OsRu on amorphous Al2O3 / r²SCAN (remark: a learned potential made the glass) / work function of the parted electrode: 4.604 eV / unrelaxed work of separation: 1.722 J/m²
Zr3Ni on amorphous ZrO2 / r²SCAN (remark: a learned potential made the glass) / work function of the parted electrode: 3.517 eV / unrelaxed work of separation: 3.927 J/m²
crystalline W$_3$HfC$_4$ gate electrode on HfO$_2$ / r²SCAN (remark: a learned potential made the glass) / work function of the parted electrode: 3.685 eV / unrelaxed work of separation: 1.964 J/m²
Be gate electrode on ZrO$_2$ / r²SCAN (remark: a learned potential made the glass) / work function of the parted electrode: 4.08 eV / unrelaxed work of separation: 2.97 J/m²